Computed values

According to DFT-r2SCAN, SrBiCuS3 [Cmcm] has a density of 5.56 g/cm³, an energy above competing phases of 17 meV/atom and a cohesive energy of 3.86 eV/atom.
At the r²SCANh level, triclinic TlGa$_{25}$SbAs$_{25}$ [P1, No. 1] shows a density of 5.46 g/cm³ and an energy above competing phases of 20 meV/atom.
At the DFT-r2SCAN level, tetragonal Pt$_{2}$AuAl [I4/mcm, No. 140] shows a density of 16.59 g/cm³, a cohesive energy of 5.18 eV/atom and a states at Fermi level of 0.126 per eV per atom.
At the rev-vdW-DF2 level, trigonal PoS$_{2}$ [P$\bar{3}$m1, No. 164] shows a density of 5.80 g/cm³.
At the DFT-r2SCAN level, Ca5Ge3O [I4/mcm] shows a density of 3.28 g/cm³, an energy above competing phases of 99 meV/atom, a cohesive energy of 3.97 eV/atom and a states at Fermi level of 0.10 per eV per atom.
According to DFT-r2SCAN, tetragonal CaRuO$_{4}$ [I4$_{1}$/amd, No. 141] has a density of 3.86 g/cm³, an energy above competing phases of 57 meV/atom and a cohesive energy of 5.05 eV/atom.
At the DFT-r2SCAN level, a-CoGaZr (atomic ratio Co:Ga:Zr = 68:19:13) (remark: a learned potential made the glass) shows a density of 8.347 g/cm³ and a formation energy of -0.082 eV/atom.
According to DFT-r2SCAN, rhombohedral Fe$_{3}$Ga$_{2}$ [R$\bar{3}$m, No. 166] has a density of 8.05 g/cm³.
At the DFT-r2SCAN level, ScZr3Sb2 [I4mm] shows a density of 6.82 g/cm³, an energy above competing phases of 3 meV/atom, a cohesive energy of 5.16 eV/atom and a states at Fermi level of 0.92 per eV per atom.
At the DFT-r2SCAN level, MgB2C6 [P21/c] shows a density of 2.27 g/cm³, an energy above competing phases of 58 meV/atom and a cohesive energy of 6.71 eV/atom.
At the r²SCAN+rVV10 level, melt-quenched amorphous Al–La–Sr–O (31.8 at.% Al, 4.9 at.% La, 4.1 at.% Sr and 59.2 at.% O) (remark: a learned potential made the glass) shows a density of 3.79 g/cm³.
According to r²SCAN+rVV10, melt-quenched amorphous GeSbSe (atomic ratio Ge:Sb:Se = 19:25:56) (remark: a learned potential made the glass) has a density of 4.919 g/cm³, a Young's modulus of 20.555 GPa, a mean coordination of 2.683, a mean bond length of 2.551 Å and a formation energy of -0.161 eV/atom.
According to DFT-r2SCAN, cubic OsIrAl$_{2}$ [Fm$\bar{3}$m, No. 225] has a density of 13.52 g/cm³, an energy above competing phases of 3 meV/atom, a cohesive energy of 6.39 eV/atom and a states at Fermi level of 0.40 per eV per atom.
At the a learned potential level, melt-quenched amorphous SbTe$_{4}$ shows a density of 6.080 g/cm³, a number density of 28.958 atoms/nm³ and a mean coordination of 3.066.
According to DFT-r2SCAN, tetragonal CaAgN [P4$_{2}$/mmc, No. 131] has a density of 5.120 g/cm³, a mean distance to the nearest neighbour of 2.198 Å, a lattice constant a of 4.009 Å, a lattice constant c of 6.537 Å and a mean distance from the Ag site to its 2 nearest neighbours of 2.004 Å.
At the DFT-r2SCAN level, CoCuBeSi [F-43m] shows a density of 6.55 g/cm³, an energy above competing phases of 146 meV/atom, a cohesive energy of 4.44 eV/atom and a states at Fermi level of 0.40 per eV per atom.
At the DFT-r2SCAN level, GaGe3N5 [P-6] shows a density of 5.24 g/cm³, an energy above competing phases of 175 meV/atom and a cohesive energy of 4.37 eV/atom.
According to r²SCAN+rVV10, triclinic Ca$_{4}$TiSi$_{4}$O$_{14}$·5H$_{2}$O [P1, No. 1] has a density of 2.84 g/cm³ and a cohesive energy of 5.30 eV/atom.
According to DFT-r2SCAN, orthorhombic Zr$_{3}$SnC [Cmcm, No. 63] has a density of 7.06 g/cm³, an energy above competing phases of -19 meV/atom, a cohesive energy of 6.38 eV/atom and a states at Fermi level of 0.48 per eV per atom.
At the DFT-r2SCAN level, monoclinic MnCr$_{2}$Co$_{3}$ [C2/m, No. 12] shows a density of 8.930 g/cm³, a mean distance to the nearest neighbour of 2.414 Å, a lattice constant a of 7.837 Å, a lattice constant b of 3.435 Å, a lattice constant c of 4.922 Å and a β of the conventional cell of 109.5 °.
According to DFT-PBEsol, wurtzite HgTe has a density of 7.894 g/cm³, a mean distance to the nearest neighbour of 2.818 Å, a lattice constant a of 4.597 Å, a lattice constant c of 7.543 Å and a mean distance from the Te site to its 4 nearest neighbours of 2.820 Å. Experiment gives HgTe (zincblende, F-43m) a density of 8.2 g/cm³.
At the DFT-r2SCAN level, monoclinic V$_{5}$Ru$_{2}$Pt$_{3}$ [P2/m, No. 10] shows a density of 12.38 g/cm³, an energy above competing phases of 41 meV/atom, a cohesive energy of 5.80 eV/atom and a states at Fermi level of 0.55 per eV per atom.
According to r²SCAN+rVV10, triclinic B$_{5}$AsN$_{4}$ [P1, No. 1] has a density of 3.10 g/cm³, an energy above competing phases of 253 meV/atom and a cohesive energy of 6.27 eV/atom.
At the DFT-r2SCAN level, hexagonal Ta$_{3}$N [P6$_{3}$22, No. 182] shows a density of 15.68 g/cm³, an energy above competing phases of 51 meV/atom, a cohesive energy of 7.89 eV/atom and a states at Fermi level of 0.70 per eV per atom.